B5P2AsSb2 in R3m
functional: DFT (PBEsol)
average volume per atom: 14.5 A^3/atom

Zr4RhPd in P4/mmm
functional: r2SCAN meta-GGA
main component V_zz of the EFG tensor at Rh: -3.79 ×10²¹ V/m²
asymmetry parameter η of the Rh EFG tensor: 0.00
main component V_zz of the EFG tensor at Pd: -5.43 ×10²¹ V/m²
asymmetry parameter η of the Pd EFG tensor: 0.00
Pd NQCC (absolute value): 86.7 MHz
position of the highest-frequency peak in the palladium NQR spectrum: 26.0 MHz

Ga4N3Sb in P3m1, on the lattice of Ga4N3As
functional: r2SCAN meta-GGA
frequency of the lowest Γ-point optical mode (negative values denote imaginary frequencies): -44.39 1/cm

LaEuAl3O7 in P21
functional: r2SCAN meta-GGA
calculated direct gap E_g^dir: 0.26 eV

MnTe2 in P-3m1
functional: r2SCAN+U
density: 6.12 g/cm³
decomposition energy ΔE_d (compound minus competing phases): 121 meV/atom
Fermi-level density of states: 0.44 per eV per atom
measured: MnTe2 (Pa-3): density 6.15 g/cm³ (from lattice constant)

4H-ZnS in P63mc, H_i
functional: r2SCAN with HSE06 band edges
transition level ε(-/+) measured from the VBM: 2.16 eV
transition level ε(-/+) measured down from the CBM: 1.24 eV

Li2PbZnO4 in P2/m
functional: r2SCAN meta-GGA
average volume per atom: 10.6 A^3/atom

MgZrAuPd in F-43m
functional: HSE06 hybrid DFT
C44: 37.05 GPa
ν_H: 0.383
polycrystalline longitudinal elastic wave velocity v_l: 4.186 km/s
speed of sound (shear waves, polycrystal): 1.820 km/s
elastic-constant Debye temperature T_D: 233.4 K

PdCu2Zn2 in R-3m
functional: HSE03
electronic density of states near the Fermi level (within about 0.2 eV): 0.205 states/eV per atom

Pd6InTe2 in P-62m
functional: r2SCAN meta-GGA
total DOS at the Fermi energy calculated with SOC: 0.38 per eV per atom

ZrSiO4 in I41/amd, under biaxial strain of +1% in the (110) plane
functional: DFT (PBEsol)
frequency of the lowest Γ-point optical mode (negative values denote imaginary frequencies): 132.3 1/cm
orientation-averaged phonon thermal conductivity at room temperature: 18.99 W/mK
in-plane (⊥ c) lattice thermal conductivity at room temperature: 18.23 W/mK
c-axis lattice thermal conductivity at room temperature: 20.52 W/mK
average lattice thermal conductivity of the isotopically pure crystal at room temperature: 19.31 W/mK
measured: unstrained ZrSiO4 (zircon, I41/amd): thermal conductivity 5.02 W/(m K) (ceramic, 298 K), thermal conductivity 0.0401 W/(cm K) (single crystal, in the basal plane, 318.7 K, natural crystal with some impurity), thermal conductivity 4.05 W/(m K) (single crystal, along c, 311 K, natural mineral, high vacuum apparatus)

Ta2Ni9Ir in P-1
functional: r2SCAN meta-GGA
occupation n_5d per Ta atom: 4.1
E_F-referenced center of mass of the occupied Ta 5d partial DOS: -3.59 eV
occupation n_3d per Ni atom: 8.8
E_F-referenced center of mass of the occupied Ni 3d partial DOS: -2.06 eV
occupation n_5d per Ir atom: 8.0
E_F-referenced center of mass of the occupied Ir 5d partial DOS: -3.87 eV

Sr2Au7Ge in P-4m2
functional: r2SCAN meta-GGA
optical reflectivity R at 450 nm: 44 %
optical reflectivity R at 550 nm: 53 %
optical reflectivity R at 633 nm: 63 %
optical reflectivity R at 650 nm: 63 %

K2LaPaTe4 in P2/m
functional: r2SCAN+rVV10
La-5d N(E_F) per eV per La atom: 0.31
La-4f N(E_F) per eV per La atom: 0.045
Pa-6d N(E_F) per eV per Pa atom: 0.45
Pa-5f N(E_F) per eV per Pa atom: 1.10
Te-5s N(E_F) per eV per Te atom: 0.002
Te-5p N(E_F) per eV per Te atom: 0.038

PrErH2Cl4 in P-6m2, V_Pr
functional: r2SCAN+rVV10 with HSE06 band edges
remark: further charges may be stable; 4f levels left out
transition level ε(-/+) measured from the VBM: 2.20 eV
transition level ε(-/+) measured down from the CBM: 2.80 eV
transition level ε(3-/-) measured from the VBM: 4.62 eV
transition level ε(3-/-) measured down from the CBM: 0.38 eV

La6Sb5P in C2/m
functional: r2SCAN+rVV10
total DOS at the Fermi energy calculated with SOC: 0.10 per eV per atom

Hf2N2S in Immm, evaluated at temperature T = 300 K
functional: r2SCAN meta-GGA
phonon frequency at which cumulative κ_lat reaches 50% of the total: 61 1/cm
phonon frequency at which cumulative κ_lat reaches 90% of the total: 267 1/cm

SrAg2GaAl in Imm2
functional: r2SCAN meta-GGA
ρλ product along the least favorable axis: 18.4 ×10⁻¹⁶ Ω m²

Zr7Zn in Fm-3m
functional: r2SCAN meta-GGA
enthalpy of formation: 0.06 eV per atom

CaLa3Fe4O12 in Pm
functional: r2SCAN+U
elastic stiffness C11: 295 GPa
elastic stiffness C12: 142 GPa
elastic stiffness C13: 118 GPa
elastic stiffness C22: 261 GPa
elastic stiffness C23: 118 GPa
elastic stiffness C33: 255 GPa

ordered Rb1.5Na0.5NpSe3 in C2/m
functional: r2SCAN+rVV10
occupation n_4p per Rb atom: 6.0
occupied Rb 4p band center relative to the valence band maximum: -10.45 eV
occupation n_6d per Np atom: 2.3
occupation n_5f per Np atom: 3.9
occupied Np 5f band center relative to the valence band maximum: -0.60 eV
occupation n_4p per Se atom: 4.7

Ba2MgB6O12 in R-3, Be_B, defect formation energy minimized over growth conditions
functional: r2SCAN with HSE06 band edges
remark: further charges may be stable
E_f(q = 0, E_F = E_VBM): 2.50 eV
E_f(q = -1, E_F = E_VBM): 4.21 eV

Mn3CH in C2
functional: r2SCAN meta-GGA
net spin moment: 0.00 μB/atom

Ti2Cr4Ga3C3 in C2/c
functional: r2SCAN meta-GGA
ρλ product along the least favorable axis: 83.1 ×10⁻¹⁶ Ω m²